Calculated properties

crystal & space group & method & result \\
\hline
LiTa$_{2}$Se$_{4}$ & Pmma, orthorhombic & r²SCAN & net moment 0.00 μB/formula unit \\
Sr$_{2}$OF$_{2}$ & P-3m1, trigonal & r²SCAN & magnetic moment per formula unit 0.00 μB \\